First-principles data

- rhombohedral Mg3 O5 Zn2 [No. 166]: PET-OMAD-S (machine-learned potential) lowest optical phonon at the zone centre (negative if imaginary) 95.95 cm⁻¹, mean lattice thermal conductivity at 300 K 8.481 W/(m K), lattice thermal conductivity across the c axis at 300 K 9.891 W/(m K), lattice thermal conductivity along the c axis at 300 K 5.662 W/(m K), mean lattice thermal conductivity at 300 K with a single isotope of each element 8.696 W/(m K)
- orthorhombic Mo3 Nb2 Ti1 [No. 35]: DFT (PBEsol) lowest optical phonon at the zone centre (negative if imaginary) 65.13 cm⁻¹, electron-phonon coupling constant λ 0.950, electrons' mean free path at 300 K 4.437 nm
- monoclinic Ga4 Se7 Sr1 [No. 15]: r2SCAN meta-GGA lowest optical phonon at the zone centre (negative if imaginary) 26.18 cm⁻¹, mean electronic relative permittivity 5.933, long-wavelength refractive index (mean over directions) 2.436
- In2PSb [R3m]: DFT-LDA lowest optical phonon at the zone centre (negative if imaginary) 40.19 cm⁻¹
- rhombohedral Ba2 Bi1 O6 Sc1 [No. 148]: HSE06 hybrid DFT (remark: doubtful) lowest optical phonon at the zone centre (negative if imaginary) 27.87 cm⁻¹
- cubic Au1 Pt7 [No. 225]: EAM (force field) lowest optical phonon at the zone centre (negative if imaginary) 61.47 cm⁻¹
- Lu2C3N6 [R-3c], +1.6% uniaxial strain along [1-100]: r2SCAN meta-GGA lowest optical phonon at the zone centre (negative if imaginary) 51.64 cm⁻¹, mean electronic relative permittivity 3.618, long-wavelength refractive index (mean over directions) 1.902
- cubic Pt4 Sn1 Zr1 [No. 216]: DFT-LDA lowest optical phonon at the zone centre (negative if imaginary) -85.54 cm⁻¹
- Au2CdGeSeSTe2 [Cm]: r2SCAN meta-GGA lowest optical phonon at the zone centre (negative if imaginary) -35.13 cm⁻¹
- tetragonal Mg3 Pd4 Ta1 [No. 123]: PET-OMat-S (machine-learned potential) lowest optical phonon at the zone centre (negative if imaginary) 56.66 cm⁻¹
- rhombohedral As4 Se3 [No. 166], under 6 GPa pressure: vdW-DF3-opt1 lowest optical phonon at the zone centre (negative if imaginary) 59.33 cm⁻¹
- cubic Cu1 Ni4 Ti1 [No. 216]: SevenNet-0 (machine-learned potential) lowest optical phonon at the zone centre (negative if imaginary) -44.53 cm⁻¹
- TiAlO3 [R-3]: PET-OMat-S (machine-learned potential) lowest optical phonon at the zone centre (negative if imaginary) 181.4 cm⁻¹
- cubic Ca1 Cu1 Si1 Y1 [No. 216]: PET-OMat-S (machine-learned potential) lowest optical phonon at the zone centre (negative if imaginary) 87.96 cm⁻¹
- NaScPb2O6 [R3]: DFT (PBEsol) lowest optical phonon at the zone centre (negative if imaginary) 120.4 cm⁻¹
- cubic La1 Mn3 O4 [No. 223]: HSE06 hybrid DFT lowest optical phonon at the zone centre (negative if imaginary) -153.2 cm⁻¹
- tetragonal Ge2 Pd2 Y1 [No. 139], uniaxially strained by +1% along [100]: DFT (PBEsol) lowest optical phonon at the zone centre (negative if imaginary) 73.53 cm⁻¹
- monoclinic In2 Nb1 O8 Ta1 [No. 3], biaxially strained by -0.75% in the (010) plane: r2SCAN meta-GGA lowest optical phonon at the zone centre (negative if imaginary) 115.5 cm⁻¹, mean electronic relative permittivity 4.649, long-wavelength refractive index (mean over directions) 2.156
- antiperovskite Mg3NAs, under 10 GPa pressure: DFT (PBEsol) lowest optical phonon at the zone centre (negative if imaginary) 178.1 cm⁻¹
- ZrTiMoN3 [Imm2]: DFT (PBEsol) lowest optical phonon at the zone centre (negative if imaginary) -113.7 cm⁻¹
- NaCl-type SrO, under +3.6% shear between [001] and [110]: rigid-ion Morse (force field) lowest optical phonon at the zone centre (negative if imaginary) 291.8 cm⁻¹
- Ba4Fe [Pm-3m]: MACE-MPA-0 (machine-learned potential) lowest optical phonon at the zone centre (negative if imaginary) 25.06 cm⁻¹
- tetragonal In2 Si1 Zr1 [No. 139]: HSE06 hybrid DFT lowest optical phonon at the zone centre (negative if imaginary) 80.45 cm⁻¹
- Ta2Co [I4/mcm], -1% biaxial strain in the (001) plane: DFT (PBEsol) lowest optical phonon at the zone centre (negative if imaginary) 107.0 cm⁻¹